Cu4Au4Ge (I4/mmm) by r2SCAN meta-GGA => Drude plasma frequency 6.64 eV, rms Fermi velocity ⟨v_F²⟩^(1/2) 9.60 ×10⁵ m/s, bulk resistivity × electron mean free path 11.1 ×10⁻¹⁶ Ω m², ω_p,min 6.11 eV, maximum plasma frequency 7.58 eV, ρ × λ (best axis) 8.73 ×10⁻¹⁶ Ω m²
Ba₂SrCaSe₄ (#10), 600 K by r²SCAN+rVV10 => 100 × F_cubic/F_harmonic at classical thermal displacements 26, Γ_4ph as a percentage of Γ_total for heat-carrying phonons 16, percentage of lattice thermal conductivity from wave-like tunnelling 8
Sr2Ir3Zn9 (C2/c) by r2SCAN meta-GGA => Sr-4d N(E_F) per eV per Sr atom 0.64, Ir-5d N(E_F) per eV per Ir atom 0.53, Zn-3d N(E_F) per eV per Zn atom 0.012
KRaHgAs (#216) by HSE06 hybrid DFT => theoretical min. direct gap 1.54 eV
Li₂Cr₃NbO₈ (#186) by r²SCAN+U => theoretical bandgap energy 2.2 eV
ZrAl₆ (#225) by OFR2 => average volume per atom 18 Å^3/atom
W–Ti–Al glass (68 at.% W, 17 at.% Ti and 15 at.% Al) by r2SCAN meta-GGA (remark: a learned potential made the glass) => density (d) 13.986 g/cm³, mean coordination number (MCN) 12.637, average bond length d_avg 2.861 Å, energy of formation ΔE_f 0.215 eV atom⁻¹
Mg₂CdZn₂Te₅ (#119), negative charge carriers (e⁻) by r²SCAN + SOC => peak thermoelectric power factor per relaxation time at 300 K for a thermopower magnitude of 100 μV/K or more 1.5 ×10¹⁰ W/(m K² s), peak thermoelectric power factor per relaxation time at 600 K for a thermopower magnitude of 100 μV/K or more 4.1 ×10¹⁰ W/(m K² s)